MnSc2Se2S2 [Cm, no. 8] by r2SCAN → isochoric specific heat at 298 K 0.441 J/(g K)
BaSn2S3 [P21/m] by r²SCAN+rVV10 → isochoric specific heat at 298 K 0.301 J/(g K)
AgTiTeO6 [C2/c] by r2SCAN → isochoric specific heat at 298 K 0.439 J/(g K)
Mg2ZnSeS2 [Cmc21, no. 36] by r2SCAN → isochoric specific heat at 298 K 0.524 J/(g K)
lanarkite (Pb2O(SO4)) by r2SCAN → isochoric specific heat at 298 K 0.280 J/(g K)
BaSr4O5 [C2/m] by r2SCAN → isochoric specific heat at 298 K 0.398 J/(g K)
NaCaVO4 [Cmcm, no. 63] by r2SCAN → isochoric specific heat at 298 K 0.754 J/(g K)
BaTbAgS3 [C2/m, no. 12] by r²SCAN+rVV10 → isochoric specific heat at 298 K 0.283 J/(g K)